Formula & Symmetry & Functional & Formation energy [eV/atom] \\
\hline
Y$_3$MnTe & P2$_1$/m, no. 11 & r²SCAN+rVV10 & -0.64 \\